DFT results

kesterite Cu2ZnSnS4, pair of Cu_Zn and Zn_Cu antisite defects, charge: 0 / r2SCAN / ΔE for site exchange of a nearby atom pair: 0.24 eV
ZnIn2SnO6 (space group R3) / HSE06 / hole Fermi surface complexity factor (HSE06): 4.7 / m_h* in the lightest direction (HSE06): 3.53 m0 / HSE06 hole effective mass along the heaviest direction: 4.80 m0 / min[E_VB1(k) − E_VB2(k)] for the top two valence bands near the VBM (HSE06): 0.01 eV / assured p-type complexity factor at the HSE06 level: 3.2 / assured hole density-of-states effective mass (HSE06): 7.89 m0
Al2SnS4 (space group Cccm) / r2SCAN / ρ: 3.14 g/cm³
Si3C (space group P-3m1), +3% uniaxial strain along [11-20], other dimensions held / r2SCAN (remark: without LO-TO splitting) / highest Γ-point phonon frequency: 734 cm-1